| Compound | Symmetry | Case | Functional | Result |
|---|---|---|---|---|
| I-42d ZnSnP$_2$ (110)/P-4m2 Ga$_2$AsP (100) [zincblende (110)] interface | - | - | r2SCAN+rVV10 | work of separation (WoS) 1.99 J/m2; shortest cross-interface distance d$_{min}$ 2.33 angstrom; interfacial dipole 0.01 eV |
| Sr3OS2 | P-3m1 | - | r2SCAN | V$_{zz}$ at the O nucleus -1.42 ×10²¹ V/m²; η$_Q$(O) 0.00; magnitude of the O quadrupole coupling constant 0.876 MHz; frequency of the uppermost O NQR line 0.263 MHz; V$_{zz}$ at the S nucleus 1.57 ×10²¹ V/m²; η$_Q$(S) 0.00 |
| trigonal SnZnSSe | P3m1, no. 156 | +3% biaxial strain in the (0001) plane | rev-vdW-DF2 | CBM effective mass 0.13 m₀ |
| triclinic Tl$_2$HgPaBr$_6$ | P1, no. 1 | - | r2SCAN+rVV10 | effective electron mass at 15° to the b* axis 6.7 m₀; effective mass m$_n$* for electrons 11° away from the a axis 12 m₀; effective mass of electrons along the ab-plane normal 33 m₀ |
| orthorhombic MoRh$_5$ | Cmmm, no. 65 | - | r2SCAN | interband imaginary permittivity ε″ at 3 eV 25; interband imaginary permittivity ε″ at 5 eV 5.4 |
| RhZn$_{0.5}$Al$_{0.5}$ | Pm-3m, no. 221 | random substitutional alloy | r2SCAN | volume 13.2 Å³/atom |
| Mg5Ag2Ga5 | C2/m | - | r2SCAN | enthalpy of formation -0.11 eV/atom |
| double perovskite Sr$_2$YbSbO$_6$ | - | - | r2SCAN | enthalpy of formation -2.85 eV/atom |